DFT results

| Compound | Symmetry | Functional | Result |
|---|---|---|---|
| SrLaCuTe2Se | Cmcm | r2SCAN+rVV10 | unit-cell volume (24 atoms) 699.8 Å³ |
| Al5P3BiSb | R3m | HSE06 | unit-cell volume (hexagonal axes) 725.7 Å³; number of atoms in the cell 30 |
| ordered K0.5Na0.5VN2 | #82 | r2SCAN+rVV10 | unit-cell volume 233.8 Å³; number of atoms in the cell 16 |
| Li4SeBr2 | #160 | r2SCAN+rVV10 | unit-cell volume (hexagonal axes, Z = 3) 431.3 Å³; volume per atom 20.54 Å³ |
| PaLiAsO | #129 | r²SCAN | unit-cell volume (Z = 2) 133.5 Å³; volume per atom 16.69 Å³ |
| Zr6CSb | #148 | TM | unit-cell volume (hexagonal axes, Z = 3) 493.6 Å³ |
| Al2B6N5P3 | #156 | GFN1-xTB (tight binding) | unit-cell volume 155.0 Å³; number of atoms in the cell 16 |
| Tl6AsPO8 | P3 | MACE-MPA-0 (machine-learned potential) | unit-cell volume 375.1 Å³; number of atoms in the cell 16 |
| MoNi9As2 | P4/mmm | r²SCAN | unit-cell volume 136.9 Å³; number of formula units Z 1 |
| CoRuMoW | #25 | OFR2 | unit-cell volume (4 atoms) 54.71 Å³; volume per atom 13.68 Å³ |
| PdRuAs | #216 | r²SCAN | unit-cell volume 189.8 Å³; number of formula units Z 4; volume per atom 15.82 Å³ |
| Zn4Ni5Te3O18 | C2/c | r2SCAN+U | unit-cell volume (Z = 4) 1314 Å³ |
| Cu3NiO6H6Cl2 | #166 | r2SCAN+U | unit-cell volume (hexagonal axes, Z = 3) 561.6 Å³ |
| CuHf2Si3 | #194 | r²SCAN | unit-cell volume (Z = 2) 175.4 Å³ |
| ordered LiSn0.5Si0.5S2 | #121 | r2SCANh | unit-cell volume (16 atoms) 316.8 Å³ |
| InSc4B2S | #187 | GGA-PBEsol | unit-cell volume (8 atoms) 140.6 Å³ |
| Ti2NbAl5 | Pmmm | MS-B86bl | unit-cell volume (Z = 1) 129.4 Å³ |
| Sr2PdBe | R3m | r2SCAN+rVV10 | unit-cell volume (hexagonal axes, 12 atoms) 359.4 Å³ |
| VBaO3 | #11 | GGA-PBEsol | unit-cell volume 166.8 Å³; number of formula units Z 2 |
| Ti3Zr3C4 | #5 | HSE06 | unit-cell volume 271.3 Å³; number of formula units Z 2 |
| SnSi3O8 | #42 | GGA-PBEsol | unit-cell volume 962.8 Å³; number of formula units Z 4 |
| AlZn2LaGe | #44 | GGA-PBEsol | unit-cell volume (10 atoms) 190.5 Å³; volume per atom 19.05 Å³ |
| Ge5Si | Imm2 | GGA-PBE | unit-cell volume (12 atoms) 279.4 Å³ |
| Al3RuW2 | #194 | GGA-PBEsol | unit-cell volume (Z = 2) 170.6 Å³; volume per atom 14.22 Å³ |